tetragonal ordered In0.75Al0.25Sb (space group No. 121) | DFT-r2SCAN | (∂Eg/∂T)_V at 300 K -0.22 meV/K | electron-phonon zero-point renormalization of the band gap (fixed lattice) -20 meV | fixed-lattice el-ph ΔEg(300 K) including ZPR -73 meV
orthorhombic Mg3WN4 (magnesium tungsten nitride) (space group No. 31) | DFT-r2SCAN | slope of Eg(T) at 300 K from lattice expansion alone -0.04 meV/K | band gap shift due to zero-point lattice expansion -23 meV | lattice-expansion term of the band-gap renormalisation at 300 K -27 meV
chalcopyrite In0.5Al0.5As (space group No. 122) | DFT-r2SCAN | (∂Eg/∂T)_V at 300 K -0.34 meV/K | electron-phonon zero-point renormalization of the band gap (fixed lattice) -47 meV | fixed-lattice el-ph ΔEg(300 K) including ZPR -122 meV
Ga2SbAs (space group I-42d) | DFT-r2SCAN | slope of Eg(T) at 300 K from lattice expansion alone -0.18 meV/K | band gap shift due to zero-point lattice expansion -32 meV | lattice-expansion term of the band-gap renormalisation at 300 K -64 meV
Ga4As3P (space group P-43m) | DFT-r2SCAN | slope of Eg(T) at 300 K from lattice expansion alone -0.13 meV/K | band gap shift due to zero-point lattice expansion -33 meV | lattice-expansion term of the band-gap renormalisation at 300 K -52 meV
cubic Ba2ZnTeO6 (space group No. 225) | DFT-r2SCAN | (∂Eg/∂T)_V at 300 K -0.36 meV/K | electron-phonon zero-point renormalization of the band gap (fixed lattice) -309 meV | fixed-lattice el-ph ΔEg(300 K) including ZPR -359 meV
ScAlN2 (space group Pmc21) | DFT-r2SCAN | slope of Eg(T) at 300 K from lattice expansion alone -0.02 meV/K | band gap shift due to zero-point lattice expansion -13 meV | lattice-expansion term of the band-gap renormalisation at 300 K -15 meV
HfTiO4 (space group P-1) | DFT-r2SCAN | (∂Eg/∂T)_V at 300 K -0.57 meV/K | electron-phonon zero-point renormalization of the band gap (fixed lattice) -631 meV | fixed-lattice el-ph ΔEg(300 K) including ZPR -721 meV
rhombohedral Li7TaO6 (lithium tantalum oxide) (space group No. 146) | DFT-r2SCAN | slope of Eg(T) at 300 K from lattice expansion alone -0.07 meV/K | band gap shift due to zero-point lattice expansion -26 meV | lattice-expansion term of the band-gap renormalisation at 300 K -37 meV